DFT results

crystal	space group	case	method	remark	result
Au2 Ca8 Cu1	No. 8	-	r²SCAN	-	average volume per atom 32 A^3/atom
Se1 Te3	No. 12	-	r2SCAN+rVV10	-	minimum Te–Se interatomic distance 2.92 Å; shortest Te–Te bond length 3.08 Å
Cu1 La2 O6 Sn1	No. 11	-	r²SCAN	-	shear modulus 63.6 GPa; Young modulus 167 GPa; Poisson's ratio σ 0.31; volumetric mass density 7.07 g cm⁻³; bulk modulus (K) 147 GPa; elastic anisotropy index Aᵁ 0.36
Br4 Hg2 Np1	No. 2	-	r2SCAN+U	-	saturation magnetization 0.19 T
F8 O5 Sb6	No. 1	-	r2SCAN+rVV10 and r2SCAN	-	electron polaron coupling constant α 6.92; average LO phonon energy 39 meV
La5Ni2Al3	Cmcm	-	r²SCAN	-	free-carrier plasma energy without interband screening 1.96 eV; unscreened plasma energy (minimum over polarisation directions) 1.77 eV; energy of the lowest plasmon mode 11.89 eV; plasmonic quality factor −ε_1/ε_2 at 633 nm 0.09; solar absorptance α_s (opaque) 40 %; T_lum (film thickness 10 nm) 21 %
tungstia	No. 113	-2.4% uniaxial deformation along [001]	r²SCAN	doubtful: the cell's symmetry or starting geometry may have kept it from a lower structure	direction-averaged hole mass m_h (harmonic mean) 1.687 mₑ; E_strain 5.907 meV per atom; uniaxial stress σ (positive in tension) 3.712 GPa
Br2 Li1 Rb1	No. 71	under 1.5 GPa pressure	HSE	-	computed E_g 5.5 eV
La1 Tl1 Zn1	No. 194	-	r²SCAN	-	La 5d partial density of states at the Fermi level per eV per La atom 0.59; La 4f partial density of states at the Fermi level per eV per La atom 0.046; Zn 3d partial density of states at the Fermi level per eV per Zn atom 0.007; Tl 6s partial density of states at the Fermi level per eV per Tl atom 0.008; Tl 6p partial density of states at the Fermi level per eV per Tl atom 0.20
B2 F10 H1 Nd1	No. 11	-	r²SCAN	-	low-frequency dielectric constant 5
Nb4 Rh1	No. 69	-	r²SCAN	-	Bader volume averaged over Nb sites 17.0 Å3; Bader volume averaged over Rh sites 17.6 Å3
Ir1 Nb1 S4	No. 31	absolute temperature 600 K	r2SCAN+rVV10	-	frequency below which phonons contribute 50% of κ_L in 100 nm grains 76 cm⁻¹; frequency below which phonons contribute 90% of κ_L in 100 nm grains 153 cm⁻¹
Ga1 O6 Sr2 W1	No. 14	-	r2SCAN+U and HSE06	-	optical permittivity ε_opt 4.45; ionic permittivity 20.2; refr. index 2.11; birefringence δ 0.031; electronic zero-frequency reflectivity R(0) 0.127; electronic polarizability α_e 15.5 Å³ per formula unit
Li1 Rb1 S1	No. 129	-	r²SCAN	-	Bader volume averaged over Rb sites 28.1 Å3; Bader volume averaged over Li sites 3.7 Å3; Bader volume averaged over S sites 38.8 Å3
BiBO3	P21/c	(001) surface, 7.9 Å film	sX-LDA	-	computed E_g (direct) 4.680 eV
amorphous Si₂₃.₇Ca₁₇.₁O₄₈.₅N₁₀.₇	-	-	r2SCAN+rVV10	a learned potential made the glass	high-frequency dielectric constant ε_∞ 2.90; static permittivity ε_s 8.99